DFT results

r²SCAN run on tetragonal CuAu₂Zn (P4/mmm) finished: perceptual lightness L* = 89, CIELAB a* = 6, CIE 1976 b* coordinate = 21, metric chroma C*ab = 22
HSE06 + spin-orbit coupling run on monoclinic AgTeSe₃ (C2/m), electrons in the conduction band finished: peak thermoelectric power factor per relaxation time at 300 K for a thermopower magnitude of 100 μV/K or more = 4.4 ×10¹⁰ W/(m K² s)
r²SCAN run on orthorhombic Ti₆CoZn₅ (Immm) finished: average volume per atom = 15.0 Å^3/atom
r²SCAN run on monoclinic Gd₄B₄O₁₁F₂ (C2/c), 300 K finished: 50% quantile of the κL-weighted phonon frequency distribution = 50 cm⁻¹, 90% quantile of the κL-weighted phonon frequency distribution = 301 cm⁻¹